Simulation summary

r2SCAN+rVV10 with HSE06 band edges predicts that a bromine-on-selenium substitution (Br_Se) in BaGa₂Se₄ (Cccm, #66) (8l site at (0.24, 0.91, 0)) has a number of unpaired electrons (q = +1) of 0.00, a number of unpaired electrons (q = 0) of 1 and a number of unpaired electrons (q = -1) of 0.00.

r2SCAN with HSE06 band edges predicts that As on Ga's site in GaAl3As4 (P-43m) has a number of unpaired electrons (q = +2) of 0.00, a number of unpaired electrons (q = +1) of 1 and a number of unpaired electrons (q = 0) of 0.00.

r2SCAN with HSE06 band edges predicts that Zr on Sc's site in Sc2Mo3O12 (Pbcn) (remark: further charges may be stable) has a number of unpaired electrons (q = +1) of 0.00 and a number of unpaired electrons (q = 0) of 1.

r2SCAN with HSE06 band edges predicts that an iron-on-indium substitution (Fe_In) in orthorhombic perovskite praseodymium indate has a number of unpaired electrons (q = +2) of 3, a number of unpaired electrons (q = +1) of 4, a number of unpaired electrons (q = 0) of 5 and a number of unpaired electrons (q = -1) of 4.

r2SCAN with HSE06 band edges predicts that antisite aluminum on the silicon sublattice (Al_Si) in anorthite (CAS2) (P1̄, #2) (Wyckoff position 2i (0.4, 0.76, 0.45)) has a number of unpaired electrons (q = 0) of 1 and a number of unpaired electrons (q = -1) of 0.00.

r2SCAN with HSE06 band edges gives a zirconium-on-lanthanum substitution (Zr_La) in zircon-type lanthanum orthovanadate (remark: further charges may be stable) a number of unpaired electrons (q = +1) of 0.00 and a number of unpaired electrons (q = 0) of 1.

r2SCAN+rVV10 with HSE06 band edges predicts that an aluminum vacancy (V_Al) in AgCuAl₂Te₄ (I4̄2m, #121) (remark: further charges may be stable) has a number of unpaired electrons (q = -1) of 2, a number of unpaired electrons (q = -2) of 1 and a number of unpaired electrons (q = -3) of 0.00.

r2SCAN with HSE06 band edges predicts that a zirconium interstitial (Zrᵢ) in monoclinic zirconium oxide (P2₁/c, #14) (remark: further charges may be stable) has a number of unpaired electrons (q = +4) of 0.00, a number of unpaired electrons (q = +3) of 1, a number of unpaired electrons (q = +2) of 0.00, a number of unpaired electrons (q = +1) of 1 and a number of unpaired electrons (q = 0) of 0.00.